LiPN2 (I-42d) by DFT (r2SCAN) -> unit cell volume (16 atoms) 148.5 Å³
TiF₃Cl (Pm3̄m, #221) by PET-OMat-S (machine-learned potential) -> volume of the unit cell (Z = 1) 64.18 Å³, volume per atom 12.84 Å³
Mo₂W₂TiC₅ (P3m1, #156) by DFT (r2SCAN) -> unit cell volume 104.3 Å³, number of formula units Z 1, volume per atom 10.43 Å³
HgMgS₂ (Pmn2₁, #31) by TPSS -> conventional cell volume 182.1 Å³, number of formula units Z 2
Cu₂Co₂Ti₃Sb₄ (R3m, #160) by DFT (r2SCAN) -> volume of the unit cell (hexagonal axes, 33 atoms) 616.1 Å³, volume per atom 18.67 Å³
Al₂Zn₃Sb₂Te₃ (Imm2, #44) by r²SCAN+rVV10 -> conventional cell volume (20 atoms) 570.8 Å³
Au₂PdNb (Pmmn, #59) by DFT (r2SCAN) -> volume of the unit cell 133.4 Å³, number of atoms in the cell 8, volume per atom 16.68 Å³
beta-silver aluminate by SevenNet-0 (machine-learned potential) -> unit cell volume (16 atoms) 211.1 Å³
Ga₃La₅ (P6₃/mcm, #193) by PET-OMAD-S (machine-learned potential) -> unit cell volume (Z = 2) 465.6 Å³
Sn₂CdHgSr₄ (R3̄m, #166) by DFT (r2SCAN) -> cell volume (hexagonal axes) 787.7 Å³, number of formula units Z 3, volume per atom 32.82 Å³
Cd₃IBr₅ (P31m, #157) by HSE06+D3 -> cell volume V 262.4 Å³, number of formula units Z 1, volume per atom 29.16 Å³
FeMn (C2/m, #12) by DFT (r2SCAN) -> unit-cell volume 207.8 Å³, number of atoms in the cell 16
W₆V₇Nb (Pm, #6) by DFT-PBEsol -> volume of the unit cell (Z = 1) 201.8 Å³
trirutile copper(II) tantalate by SevenNet-l3i5 (machine-learned potential) -> cell volume (Z = 2) 211.2 Å³
ordered Ge₀.₈₇₅Si₀.₁₂₅ (P4̄m2, #115) by Tersoff (force field) -> unit cell volume (8 atoms) 178.2 Å³
Sr2NbTiO6 (P4/mmm) by DFT-PBEsol -> volume of the unit cell (10 atoms) 124.3 Å³, volume per atom 12.43 Å³
half-Heusler BiIrHf by r²SCAN+rVV10 -> volume of the conventional unit cell 261.2 Å³, number of atoms in the cell 12
Mn₃Cs₂GeF₁₂ (R3̄m, #166) by PBE+U -> cell volume (hexagonal axes) 963.9 Å³, number of formula units Z 3, volume per atom 17.85 Å³
alpha-AgGaO2 (R-3m) by PET-MAD-S 1.6 (machine-learned potential) -> unit-cell volume (hexagonal axes, Z = 3) 143.7 Å³
V₂TiB₂N (Pmmn, #59) by DFT (r2SCAN) -> cell volume V 110.0 Å³, number of atoms in the cell 12, volume per atom 9.170 Å³
GaIn₂PAs₂ (Cm, #8) by DFT-PBEsol -> cell volume V 303.4 Å³, number of formula units Z 2
LiMnPO₄ (lithium manganese phosphate) (Pnma, #62) by PET-OMat-S (machine-learned potential) -> unit-cell volume 312.3 Å³, number of atoms in the cell 28
Ru₃U₂CoMg₃SbO₂₀ (Cmm2, #35) by DFT (r2SCAN) -> volume of the conventional unit cell 671.4 Å³, number of atoms in the cell 60, volume per atom 11.19 Å³
AlPt₅Hf (P4/mmm, #123) by DFT (LDA) -> cell volume V 109.5 Å³, number of atoms in the cell 7, volume per atom 15.65 Å³